First-principles data

Q: What does DFT-HSE06 give for the (Mg_Zr–Nb_Zr) defect complex in monoclinic zirconia [P2_1/c]?
A: The binding energy (positive if they attract) (Fermi level at mid-gap) is 0.55 eV, the binding energy (positive if they attract) (Fermi level at the conduction band's bottom) is -0.30 eV and the binding energy (positive if they attract) (between neutral defects) is 2.48 eV.